Simulation summary

| Crystal | Space group | Case | Functional | Calculated VBM–CBM gap [eV] | experiment |
|---|---|---|---|---|---|
| tetragonal ordered YTa₀.₅Nb₀.₅Sn | P4̄m2 | - | HISS | 0.00 | - |
| orthorhombic lanthana | Pnma | (100)-plane biaxial strain: +1% | HSE06 hybrid DFT | 3.92 | unstrained La2O3 (P-3m1): band gap = 5.4 eV |